Simulation summary

We ran r2SCAN meta-GGA on CaPdSeO6 (P312, trigonal) (remark: signs depend on the cell's orientation) and found that its electro-optical coefficient r22 is -1.86 pm/V and its electro-optical coefficient r41 is -0.13 pm/V.
We ran r2SCAN and r2SCAN+rVV10 on C14H20Cl2N2Na2O7S2 (C2, monoclinic) (remark: signs depend on the cell's orientation) and found that its electro-optical coefficient r43 is -0.71 pm/V, its electro-optical coefficient r32 is -0.42 pm/V, its electro-optical coefficient r41 is 0.38 pm/V, its electro-optical coefficient r22 is 0.13 pm/V, its electro-optical coefficient r61 is -0.06 pm/V and its electro-optical coefficient r63 is 0.05 pm/V.
We ran r2SCAN meta-GGA on Ag2Ga2SeS3 (C2) (remark: signs depend on the cell's orientation) and found that its electro-optical coefficient r32 is -2.83 pm/V, its electro-optical coefficient r43 is -2.59 pm/V, its electro-optical coefficient r12 is 2.38 pm/V, its electro-optical coefficient r52 is -2.04 pm/V, its electro-optical coefficient r61 is 2.04 pm/V and its electro-optical coefficient r41 is -1.98 pm/V.
When sulvanite Cu3VS4 is calculated with r2SCAN meta-GGA (remark: signs depend on the cell's orientation), the electro-optical coefficient r41 is 0.15 pm/V.